{"compound": "V3Ti2N5", "space_group": "C2/m", "method": "DFT-r2SCAN", "volume per atom [Å³/atom]": 9.2}
{"compound": "Mg2BaSb2", "space_group": "P-3m1", "method": "r2SCAN+rVV10", "one-dimensional rms displacement of Ba atoms at 0 K [angstrom]": 0.041, "one-dimensional rms displacement of Mg atoms at 0 K [angstrom]": 0.061, "one-dimensional rms displacement of Sb atoms at 0 K [angstrom]": 0.040}
{"compound": "BiYF6", "space_group": "Fm-3m", "system": "(100)-oriented surface, F termination above YBiF4", "method": "DFT-r2SCAN", "shift of the outer F atoms toward the vacuum, relative to the slab midplane [angstrom]": -0.21}
{"compound": "C10H18CuN4O14P4", "space_group": "P-1", "method": "r2SCAN+rVV10", "volume per atom [Å³/atom]": 9.4}
{"compound": "Al4ZnRh", "space_group": "I4_1/amd", "method": "DFT-PBEsol", "lowest optical phonon frequency at Γ (imaginary shown as negative) [1/cm]": 119.1, "phonon-limited in-plane resistivity ρ_ab at 300 K [uOhm cm]": 10.14, "ρ_c (phonon-limited, 300 K) [uOhm cm]": 10.04, "EPC constant λ": 0.387, "electronic mean free path at T = 300 K [nm]": 10.98}
{"compound": "Cu9Mn3Nd2P7", "space_group": "P-6", "method": "DFT-r2SCAN", "remark": "4f levels left out", "calculated band gap E_g [eV]": 0.00}
{"compound": "Pt2Ca2O7", "space_group": "Fd-3m", "method": "DFT-r2SCAN", "imaginary part of the dielectric constant due to interband transitions at 3 eV": 2.8, "imaginary part of the dielectric constant due to interband transitions at 5 eV": 6.5}
{"compound": "diamond (C)", "system": "Mg–vacancy pair", "method": "DFT-HSE06", "remark": "Mg_C–v_C(-4) may not be converged", "binding energy E_b for Mg_{C}^2- + V_{C}^2- ⇌ (Mg_{C}–V_{C})^4- (isolated defects minus complex) [eV]": 6.23}
{"compound": "Y3Pd2Ga4", "space_group": "C2/m", "method": "DFT-r2SCAN", "real dielectric function ε_1(633 nm)": -7.0, "ε_2 at 633 nm": 15}
{"compound": "Ba2CuF6", "space_group": "Cmce", "system": "(110) surface, ending in F over Ba", "method": "DFT-r2SCAN", "calculated surface band gap [eV]": 0.94}
{"compound": "Ca2V(HPO4)2(PO4)·H2O", "space_group": "C2/c", "method": "r2SCAN+U", "site-averaged V spin moment (incl. induced contributions) [μ_B]": 2}
{"compound": "amorphous La2O3", "system": "Ru on La's site, mean over sites", "method": "DFT-HSE06", "remark": "this method failed its lab check; a learned potential made the glass", "(3+/2+) thermodynamic transition level above the valence band edge [eV]": 0.62, "(3+/2+) thermodynamic transition level below the conduction band edge [eV]": 4.16, "(2+/+) thermodynamic transition level above the valence band edge [eV]": 2.03, "(2+/+) thermodynamic transition level below the conduction band edge [eV]": 2.75, "(+/0) thermodynamic transition level above the valence band edge [eV]": 2.38, "(+/0) thermodynamic transition level below the conduction band edge [eV]": 2.40}
{"compound": "Ni4AgSn2Sb", "space_group": "I4/mmm", "system": "on the lattice of Ni4InSn2Sb", "method": "PBEsol+DMFT", "largest lasting magnetic moment of any d shell in the paramagnetic regime [μ_B]": 0.077, "instantaneous d-shell moment (maximum over sites) [μ_B]": 0.950, "quasiparticle mass enhancement 1/Z": 1.267}
{"compound": "CrZnSF5", "space_group": "P1", "method": "r2SCAN+U shifted to the HSE06 gap", "principal refractive index at 589 nm (axis close to the bc-plane normal)": 1.60, "principal refractive index at 589 nm (7° from b)": 1.64, "refractive index at 589 nm at 21° to the c axis": 1.83}
{"compound": "Ni2GaSe3", "space_group": "Cc", "method": "DFT-HSE06", "calculated smallest direct gap [eV]": 1.26}
{"compound": "VCr2I6", "space_group": "C2/m", "method": "r2SCAN+U+rVV10", "magnetic moment on the chromium atom [μ_B]": 3.76, "magnetic moment on the vanadium atom [μ_B]": 2.68}